DFT results

| compound | space group | functional | result |
|---|---|---|---|
| intermetallic CaLaNi₂ | Amm2, no. 38 | DFT (r2SCAN) | avg. Bader vol. (Ca) 15.1 Å3; avg. Bader vol. (La) 25.6 Å3; avg. Bader vol. (Ni) 24.3 Å3 |
| intermetallic HfNiPd₂ | P4/mmm, no. 123 | DFT (r2SCAN) | avg. Bader vol. (Hf) 12.3 Å3; avg. Bader vol. (Ni) 13.1 Å3; avg. Bader vol. (Pd) 16.9 Å3 |
| rhodium platinum antimonide Rh₂Pt₄Sb | C2/m, no. 12 | DFT (r2SCAN) | avg. Bader vol. (Rh) 14.5 Å3; avg. Bader vol. (Pt) 16.1 Å3; avg. Bader vol. (Sb) 14.9 Å3 |
| NH₄Ho(SO₄)₂·H₂O | P2₁/c, no. 14 | DFT (r2SCAN) | avg. Bader vol. (N) 14.8 Å3; avg. Bader vol. (H) 2.4 Å3; avg. Bader vol. (Ho) 12.6 Å3; avg. Bader vol. (S) 3.4 Å3; avg. Bader vol. (O) 15.2 Å3 |